DFT results

- HgZn3S4 in P6_3mc: MACE-MPA-0 (machine-learned potential) volume of the unit cell 348.4 Å³, number of formula units Z 2, volume per atom 21.78 Å³
- matlockite-type bismuth oxybromide: PBE0 volume of the unit cell 139.8 Å³, number of formula units Z 2
- ULi2F8 in I4/mmm: DFT-HSE06 volume of the unit cell (Z = 2) 276.8 Å³, volume per atom 12.58 Å³
- Sr3Ba3Te2Se4 in C2: MACE-MPA-0+D3(BJ) (machine-learned potential) volume of the unit cell (Z = 2) 847.8 Å³
- Cd2Mg2S3Se in P3m1: DFT-PBEsol volume of the unit cell 195.7 Å³, number of atoms in the cell 8
- ordered KCl0.5I0.5 in P4/mmm: PET-OMAD-S (machine-learned potential) volume of the unit cell (4 atoms) 149.8 Å³
- MnCu2N2 in P-3m1: DFT-r2SCAN volume of the unit cell 48.18 Å³, number of atoms in the cell 5
- AlYBa2Se5 in P2_1/m: r2SCAN+rVV10 volume of the unit cell (18 atoms) 528.7 Å³, volume per atom 29.37 Å³
- MoNb3Ta in P-1: DFT-PBEsol volume of the unit cell (Z = 2) 170.6 Å³
- Cs2TeBr6 (cesium tellurium bromide) in I4/mmm: DFT-r2SCAN volume of the unit cell 676.6 Å³, number of formula units Z 2
- Al6CuRu in Fm-3m: SCAN volume of the unit cell 454.9 Å³, number of formula units Z 4
- ZrHfB4 in Pmmm: DFT-r2SCAN volume of the unit cell 60.48 Å³, number of formula units Z 1
- ordered NaI0.25Cl0.75 in Pm-3m: DFT-PBE volume of the unit cell (8 atoms) 210.8 Å³, volume per atom 26.34 Å³
- Ir2Y4Cl in R-3m: r2SCAN+D4 volume of the unit cell (hexagonal axes) 556.1 Å³, number of atoms in the cell 21
- Zr3Sr2O8 in C2/m: r2SCAN+D3(BJ) volume of the unit cell (26 atoms) 396.4 Å³
- BaIr in R-3m: SevenNet-0 (machine-learned potential) volume of the unit cell (hexagonal axes) 440.0 Å³, number of formula units Z 6
- TaW2 in I4/mmm: DFT-PBE volume of the unit cell 99.64 Å³, number of atoms in the cell 6
- HgCdTe2 in Cm: DFT-PBEsol volume of the unit cell 553.6 Å³, number of formula units Z 4
- RuTiCN in R3m: DFT-r2SCAN volume of the unit cell (hexagonal axes, 12 atoms) 121.7 Å³
- PdO2 (palladium dioxide) in P4_2/mnm: DFT-r2SCAN volume of the unit cell 64.14 Å³, number of formula units Z 2, volume per atom 10.69 Å³
- dolomite-type MgB2SnO6: LAK volume of the unit cell (hexagonal axes) 289.8 Å³, number of atoms in the cell 30
- SnSi11 in C2: DFT-r2SCAN volume of the unit cell 507.0 Å³, number of formula units Z 2, volume per atom 21.12 Å³
- SnCoScLi in F-43m: DFT-r2SCAN volume of the unit cell 255.4 Å³, number of formula units Z 4
- SnGe4S2Se3 in R3m: r2SCAN+rVV10 volume of the unit cell (hexagonal axes) 682.7 Å³, number of formula units Z 3, volume per atom 22.76 Å³
- CaCN2 (calcium cyanamide) in R-3m: vdW-DF3-opt1 volume of the unit cell (hexagonal axes) 170.0 Å³, number of formula units Z 3, volume per atom 14.17 Å³
- marcasite-type FeSe2 in Pnnm: PET-OMat-S (machine-learned potential) volume of the unit cell (Z = 2) 99.52 Å³
- Ta3CaBa2O9 in P4/mmm: DFT-PBEsol volume of the unit cell 198.6 Å³, number of formula units Z 1
- half-Heusler NiCrAs: DFT-r2SCAN volume of the unit cell 175.6 Å³, number of formula units Z 4
- phenakite (beryllium silicate): rev-vdW-DF2 volume of the unit cell (hexagonal axes) 1128 Å³, number of formula units Z 18
- NiP2O6 in C2/m: DFT-PBEsol (remark: doubtful) volume of the unit cell 220.8 Å³, number of atoms in the cell 18
- cubic antiperovskite Ca3NBi: vdW-DF-cx volume of the unit cell 114.7 Å³, number of formula units Z 1
- Cs10Sn4Te3 in I-42m: r2SCAN+rVV10 volume of the unit cell (34 atoms) 1636 Å³